DFT results

r2SCAN predicts that HfGeAs (P4/nmm) has a field gradient Vzz (Hf) of 2.70 ×10²¹ V/m², a field gradient's asymmetry (Hf) of 0.00, a quadrupole coupling size (Hf) of 220 MHz, a highest NQR line (Hf) of 47.1 MHz, a field gradient Vzz (Ge) of -15.1 ×10²¹ V/m² and a field gradient's asymmetry (Ge) of 0.00.

r2SCAN predicts that Rh6CrSc (P4/mmm) has a field gradient Vzz (Sc) of 0.12 ×10²¹ V/m², a field gradient's asymmetry (Sc) of 0.00, a quadrupole coupling size (Sc) of 0.656 MHz, a highest NQR line (Sc) of 0.141 MHz, a field gradient Vzz (Cr) of 0.69 ×10²¹ V/m² and a field gradient's asymmetry (Cr) of 0.00.

r²SCAN+rVV10 predicts that Rb3Tl2InCl6 (C2/m) has a field gradient Vzz (Tl) of 0.76 ×10²¹ V/m², a field gradient's asymmetry (Tl) of 0.03, a field gradient Vzz (In) of 0.28 ×10²¹ V/m², a field gradient's asymmetry (In) of 0.07, a quadrupole coupling size (In) of 5.26 MHz and a highest NQR line (In) of 0.876 MHz.

r2SCAN predicts that Ni4Mn (I4/m) has a field gradient Vzz (Mn) of 0.37 ×10²¹ V/m², a field gradient's asymmetry (Mn) of 0.00, a quadrupole coupling size (Mn) of 2.93 MHz, a highest NQR line (Mn) of 0.880 MHz, a field gradient Vzz (Ni) of -2.41 ×10²¹ V/m² and a field gradient's asymmetry (Ni) of 0.17.

r²SCAN+U predicts that Ti2Ca3Si3O12 garnet has a field gradient Vzz (Ca) of -3.45 ×10²¹ V/m², a field gradient's asymmetry (Ca) of 0.27, a quadrupole coupling size (Ca) of 3.41 MHz, a highest NQR line (Ca) of 0.724 MHz, a field gradient Vzz (Ti) of -7.39 ×10²¹ V/m² and a field gradient's asymmetry (Ti) of 0.00.

r2SCAN predicts that La5RuPt2 (C2/m) has a field gradient Vzz (Ru) of -4.06 ×10²¹ V/m², a field gradient's asymmetry (Ru) of 0.27, a quadrupole coupling size (Ru) of 45.2 MHz and a highest NQR line (Ru) of 13.4 MHz.

r2SCAN gives AuYO2 (P6_3/mmc) a field gradient Vzz (Y) of 13.3 ×10²¹ V/m², a field gradient's asymmetry (Y) of 0.00, a field gradient Vzz (O) of 8.54 ×10²¹ V/m², a field gradient's asymmetry (O) of 0.00, a quadrupole coupling size (O) of 5.29 MHz and a highest NQR line (O) of 1.59 MHz.

r²SCAN+rVV10 predicts that Pb6Sb2AsI3 (C2/m) has a field gradient Vzz (Sb) of -7.45 ×10²¹ V/m², a field gradient's asymmetry (Sb) of 0.01, a quadrupole coupling size (Sb) of 97.8 MHz, a highest NQR line (Sb) of 29.3 MHz, a field gradient Vzz (As) of -2.08 ×10²¹ V/m² and a field gradient's asymmetry (As) of 0.01.

r²SCAN+rVV10 gives C22H28Ag2N4O10S2 (P-1) a field gradient Vzz (Ag) of -22.7 ×10²¹ V/m², a field gradient's asymmetry (Ag) of 0.18, a field gradient Vzz (S) of -1.12 ×10²¹ V/m², a field gradient's asymmetry (S) of 0.27, a quadrupole coupling size (S) of 1.87 MHz and a highest NQR line (S) of 0.948 MHz.

r2SCAN predicts that In3ZnNb12 (Pmmm) has a field gradient Vzz (Zn) of 0.45 ×10²¹ V/m², a field gradient's asymmetry (Zn) of 0.14, a quadrupole coupling size (Zn) of 1.32 MHz and a highest NQR line (Zn) of 0.394 MHz.

r²SCAN+U gives MgCu6OF11 (P1) a field gradient Vzz (Mg) of 1.17 ×10²¹ V/m², a field gradient's asymmetry (Mg) of 0.94, a quadrupole coupling size (Mg) of 5.63 MHz, a highest NQR line (Mg) of 1.50 MHz, a field gradient Vzz (O) of -5.48 ×10²¹ V/m² and a field gradient's asymmetry (O) of 0.64.

r²SCAN+rVV10 gives PdAu2Bi6 (P21/c) a field gradient Vzz (Pd) of 2.62 ×10²¹ V/m², a quadrupole coupling size (Pd) of 41.8 MHz and a highest NQR line (Pd) of 12.4 MHz.

r²SCAN+rVV10 gives MgAgTe2 (Amm2) a field gradient Vzz (Ag) of -3.52 ×10²¹ V/m², a field gradient's asymmetry (Ag) of 0.47, a field gradient Vzz (Mg) of 0.37 ×10²¹ V/m², a field gradient's asymmetry (Mg) of 0.11, a quadrupole coupling size (Mg) of 1.76 MHz and a highest NQR line (Mg) of 0.527 MHz.

r2SCAN predicts that Na2YbMoO8P (Ibca) has a field gradient Vzz (Na) of -1.58 ×10²¹ V/m², a field gradient's asymmetry (Na) of 0.52, a quadrupole coupling size (Na) of 3.97 MHz, a highest NQR line (Na) of 2.08 MHz, a field gradient Vzz (Mo) of -4.47 ×10²¹ V/m² and a field gradient's asymmetry (Mo) of 0.79.

r2SCAN predicts that CuScOTe (P4/nmm) has a field gradient Vzz (Te) of 18.8 ×10²¹ V/m² and a field gradient's asymmetry (Te) of 0.00.

r2SCAN predicts that IrCa2Si2 (P4/mbm) has a field gradient Vzz (Ca) of -2.48 ×10²¹ V/m², a field gradient's asymmetry (Ca) of 0.36, a quadrupole coupling size (Ca) of 2.44 MHz and a highest NQR line (Ca) of 0.517 MHz.